Formula & Symmetry & Functional & Magnetic moment per formula unit [μB] \\
\hline
CrRhO$_3$ & R3c & r²SCAN+rVV10 & 3.0 \\
MoInO$_4$ & Cmmm & HSE06 & 1.00 \\